Simulation summary

CuPt-ordered InGaP2 [R3m], In vacancy, in the growth that favours it most / r2SCAN with HSE06 band edges / formation energy ΔE$_f$ with the Fermi level at the center of the bandgap: 2.18 eV
In$_2$MoO$_4$(TeO$_3$)$_2$ [P2$_1$/c, No. 14], N at the O position (N$_\text{O}$), Wyckoff position 4e (0.08, 0.05, 0.33), at the chemical potential limit most favorable to the defect / r2SCAN+rVV10 with HSE06 band edges / formation energy ΔE$_f$ with the Fermi level at the center of the bandgap: 3.11 eV
AgZnVO$_4$ [I$\bar{4}$, No. 82], Zn-on-vanadium antisite (Zn$_\text{V}$), in equilibrium with the competing phases the host would decompose into / r2SCAN with HSE06 band edges (remark: further charges may be stable) / formation energy ΔE$_f$ with the Fermi level at the center of the bandgap: 3.57 eV
ordered Mg$_{0.75}$Hg$_{0.25}$S [Pmn2$_1$, No. 31], Li at the Hg position (Li$_\text{Hg}$), at the chemical potential limit most favorable to the defect / r2SCAN with HSE06 band edges / formation energy ΔE$_f$ with the Fermi level at the center of the bandgap: 0.37 eV
ZrS$_3$ [P2$_1$/m, No. 11], H interstitial (H$_\text{i}$), at the chemical potential limit most favorable to the defect / r2SCAN+rVV10 with HSE06 band edges / formation energy ΔE$_f$ with the Fermi level at the center of the bandgap: 1.31 eV
red ZnP$_2$, N at the P position (N$_\text{P}$), 8b lattice site, (x, y, z) = (0.01, 0.02, 0.37), growth limit where this defect forms most easily / r2SCAN with HSE06 band edges / formation energy ΔE$_f$ with the Fermi level at the center of the bandgap: 1.70 eV
Bi3InO6 [R-3], N on O's site, site 18f at 0.06 0.2 0.39, in the growth that favours it most / r2SCAN with HSE06 band edges (remark: further charges may be stable) / formation energy ΔE$_f$ with the Fermi level at the center of the bandgap: 2.55 eV
Bi2TeS2 [R3m], F on Te's site, in the growth that favours it most / r2SCAN+rVV10 with HSE06 band edges / formation energy ΔE$_f$ with the Fermi level at the center of the bandgap: 0.40 eV
Li$_2$MgSi [P$\bar{4}$3m, No. 215], Mg interstitial (Mg$_\text{i}$), at the chemical potential limit most favorable to the defect / r2SCAN with HSE06 band edges (remark: further charges may be stable) / formation energy ΔE$_f$ with the Fermi level at the center of the bandgap: 2.51 eV
CsSeCN [Pnma, No. 62], C vacancy defect (Vac$_\text{C}$), in equilibrium with the competing phases the host would decompose into / r2SCAN+rVV10 with HSE06 band edges / formation energy ΔE$_f$ with the Fermi level at the center of the bandgap: 1.83 eV
BeAs2 [C2/c], interstitial H, in the growth that favours it most / r2SCAN with HSE06 band edges (remark: further charges may be stable) / formation energy ΔE$_f$ with the Fermi level at the center of the bandgap: 2.14 eV
In$_6$Se$_7$ [P2$_1$/m, No. 11], As at the Se position (As$_\text{Se}$), Wyckoff position 2e (0.24, 0.25, 0.23), at the chemical potential limit most favorable to the defect / r2SCAN+rVV10 with HSE06 band edges / formation energy ΔE$_f$ with the Fermi level at the center of the bandgap: 0.44 eV
AgCd$_2$AlO$_4$ [I$\bar{4}$2m, No. 121], Cd-on-Ag antisite (Cd$_\text{Ag}$), in equilibrium with the competing phases the host would decompose into / r2SCAN with HSE06 band edges (remark: further charges may be stable; Its formation energy is below zero at every Fermi level, so either the crystal takes up this defect in bulk, or a competing phase that would limit it isn't listed) / formation energy ΔE$_f$ with the Fermi level at the center of the bandgap: -0.80 eV
BaSb$_2$O$_6$ [P$\bar{3}$1m, No. 162], Si at the Sb position (Si$_\text{Sb}$), at the chemical potential limit most favorable to the defect / r2SCAN with HSE06 band edges (remark: further charges may be stable) / formation energy ΔE$_f$ with the Fermi level at the center of the bandgap: 2.31 eV
NdCuS$_2$ [P2$_1$/c, No. 14], Zr at the Nd position (Zr$_\text{Nd}$), at the chemical potential limit most favorable to the defect / r2SCAN with HSE06 band edges (remark: further charges may be stable) / formation energy ΔE$_f$ with the Fermi level at the center of the bandgap: 0.83 eV
BaCuSeF [P4/nmm, No. 129], H interstitial (H$_\text{i}$), at the chemical potential limit most favorable to the defect / r2SCAN with HSE06 band edges / formation energy ΔE$_f$ with the Fermi level at the center of the bandgap: 2.16 eV